Compound; Symmetry; Theory; Result
BaSm2S4; Pnma; r²SCAN+rVV10; "nearest neighbours (Sm–S) 2.75 Å; nearest neighbours (Ba–S) 3.20 Å"
orthorhombic Nb6CrRu5; Cmmm; r²SCAN; "nearest neighbours (Nb–Cr) 2.65 Å; nearest neighbours (Nb–Ru) 2.68 Å"
tetragonal Ni2Pt9Zn; P4/mmm; r²SCAN; "nearest neighbours (Ni–Pt) 2.71 Å; nearest neighbours (Pt–Pt) 2.72 Å; nearest neighbours (Pt–Zn) 2.73 Å"
monoclinic BaCo(PO4)2; C2/m; r²SCAN+U; "nearest neighbours (P–O) 1.52 Å; nearest neighbours (Co–O) 1.81 Å; nearest neighbours (Ba–O) 2.76 Å"
SrAu2In5; Immm; r²SCAN; "nearest neighbours (Au–In) 2.74 Å; nearest neighbours (Sr–Au) 3.41 Å"
Ca2MgIr2; C2/c; r²SCAN; "nearest neighbours (Ir–Ir) 2.51 Å; nearest neighbours (Mg–Ir) 2.63 Å; nearest neighbours (Ca–Ir) 3.02 Å"
ScCmGe2O7; C2; r²SCAN; "nearest neighbours (Ge–O) 1.74 Å; nearest neighbours (Sc–O) 2.07 Å; nearest neighbours (Cm–O) 2.30 Å"
rhombohedral Fe6CoPd; R-3m; r²SCAN; "nearest neighbours (Fe–Co) 2.43 Å; nearest neighbours (Fe–Fe) 2.43 Å; nearest neighbours (Fe–Pd) 2.54 Å"
rhombohedral HgGa2I2; R-3m; r²SCAN+rVV10; "nearest neighbours (Hg–Ga) 2.95 Å; nearest neighbours (Ga–I) 3.01 Å"
PaRuB4; Cmmm; r²SCAN; "nearest neighbours (B–B) 1.71 Å; nearest neighbours (Ru–B) 2.27 Å; nearest neighbours (Pa–B) 2.67 Å"
rhombohedral Sn3PoSe8; R-3m; r²SCAN+rVV10; "nearest neighbours (Sn–Se) 2.72 Å; nearest neighbours (Po–Se) 2.85 Å"
orthorhombic BaCaAl2; Cmcm; r²SCAN; "nearest neighbours (Al–Al) 2.59 Å; nearest neighbours (Ca–Al) 3.24 Å; nearest neighbours (Ba–Al) 3.63 Å"
CoPtCu; P4/nmm; r²SCAN; "nearest neighbours (Co–Co) 2.47 Å; nearest neighbours (Cu–Cu) 2.50 Å; nearest neighbours (Co–Pt) 2.62 Å"
(H3O)2KAlF6; Pa-3; r²SCAN; "nearest neighbours (O–H) 1.02 Å; nearest neighbours (H–F) 1.43 Å; nearest neighbours (Al–F) 1.81 Å; nearest neighbours (K–F) 2.70 Å"
cubic Sm2Sn2O7; Fd-3m; r²SCAN; "nearest neighbours (Sn–O) 2.06 Å; nearest neighbours (Sm–O) 2.28 Å"
rhombohedral Sc3Zn8Al; R3m; r²SCAN; "nearest neighbours (Zn–Zn) 2.55 Å; nearest neighbours (Zn–Al) 2.96 Å; nearest neighbours (Sc–Zn) 2.98 Å"